With a dielectric-dependent hybrid + SOC, we obtain for the PbTi0.5Hf0.5O3/AgSbO3 heterojunction (substrate: SrTiO3(001)) a hole barrier from PbTi0.5Hf0.5O3 into AgSbO3 of 0.471 eV, a calculated band gap of PbTi0.5Hf0.5O3 of 3.064 eV and a calculated band gap of AgSbO3 of 0.999 eV.
With a dielectric-dependent hybrid + SOC, we obtain for the SrSnO3/Sr0.5Ca0.5Zr0.75Sn0.25O3 heterojunction (substrate: Sr0.5Ca0.5Zr0.75Sn0.25O3(001)) a hole barrier from SrSnO3 into Sr0.5Ca0.5Zr0.75Sn0.25O3 of -0.048 eV, a calculated band gap of SrSnO3 of 4.287 eV and a calculated band gap of Sr0.5Ca0.5Zr0.75Sn0.25O3 of 6.423 eV.
Calculations on PbZr0.75Sn0.25O3/PbHfO3 on LaScO3(001) with a dielectric-dependent hybrid + SOC yield a hole barrier from PbZr0.75Sn0.25O3 into PbHfO3 of -0.097 eV, a calculated band gap of PbZr0.75Sn0.25O3 of 3.487 eV and a calculated band gap of PbHfO3 of 3.482 eV.
With HSE06 + SOC, we obtain for the Al0.5In0.5P/GaAs heterojunction (substrate: In0.0625Ga0.9375As(001)) a hole barrier from Al0.5In0.5P into GaAs of -0.784 eV, a calculated band gap of Al0.5In0.5P of 2.185 eV and a calculated band gap of GaAs of 1.240 eV. Experimentally, the interface of GaAs with In0.5Al0.5P has a valence band offset of 0.62 eV (GaAs's edge is the higher).
Calculations on PbTiO3/KTa0.5Sb0.5O3 on Ba0.5Pb0.5TiO3(001) with a dielectric-dependent hybrid + SOC yield a hole barrier from PbTiO3 into KTa0.5Sb0.5O3 of 1.57 eV, a calculated band gap of PbTiO3 of 2.42 eV and a calculated band gap of KTa0.5Sb0.5O3 of 5.14 eV.
With a dielectric-dependent hybrid + SOC, we obtain for the Ca0.5Pb0.5Zr0.25Hf0.75O3/La0.5Bi0.5Sc0.5Lu0.5O3 heterojunction (substrate: La0.5Bi0.5Sc0.5Lu0.5O3(001)) a hole barrier from Ca0.5Pb0.5Zr0.25Hf0.75O3 into La0.5Bi0.5Sc0.5Lu0.5O3 of 0.144 eV, a calculated band gap of Ca0.5Pb0.5Zr0.25Hf0.75O3 of 4.431 eV and a calculated band gap of La0.5Bi0.5Sc0.5Lu0.5O3 of 3.942 eV.
With HSE06 + SOC, we obtain for Ge/GaAs0.875Sb0.125 on Ge(110) a hole barrier from Ge into GaAs0.875Sb0.125 of 0.364 eV, a calculated band gap of Ge of 0.716 eV and a calculated band gap of GaAs0.875Sb0.125 of 1.075 eV.
With HSE06 + SOC, we obtain for the Zn0.6875Hg0.3125S/Ge heterojunction (substrate: Ge(110)) a hole barrier from Zn0.6875Hg0.3125S into Ge of -1.616 eV, a calculated band gap of Zn0.6875Hg0.3125S of 1.912 eV and a calculated band gap of Ge of 0.716 eV.
With HSE06 + SOC, we obtain for the Al0.8125Ga0.1875As0.625P0.375/Ge heterojunction (substrate: Ge(110)) a hole barrier from Al0.8125Ga0.1875As0.625P0.375 into Ge of -1.256 eV, a calculated band gap of Al0.8125Ga0.1875As0.625P0.375 of 1.989 eV and a calculated band gap of Ge of 0.716 eV.
Calculations on the BaTiO3/Ag0.5K0.5TaO3 heterojunction (substrate: SrTiO3(001)) with a dielectric-dependent hybrid + SOC yield a hole barrier from BaTiO3 into Ag0.5K0.5TaO3 of 0.0613 eV, a calculated band gap of BaTiO3 of 3.20 eV and a calculated band gap of Ag0.5K0.5TaO3 of 3.50 eV.
With HSE06 + SOC, we obtain for InSb/CdSe0.3125Te0.6875 on InSb(110) a hole barrier from InSb into CdSe0.3125Te0.6875 of 0.786 eV, a calculated band gap of InSb of 0.077 eV and a calculated band gap of CdSe0.3125Te0.6875 of 0.981 eV.
With a dielectric-dependent hybrid + SOC, we obtain for the β-Ga2O3/β-Ga0.75Al1.25O3 heterojunction (substrate: β-Al0.5Ga1.5O3(−201)) (remark: this method failed a lab check: barrier for holes) a hole barrier from β-Ga2O3 into β-Ga0.75Al1.25O3 of 0.303 eV.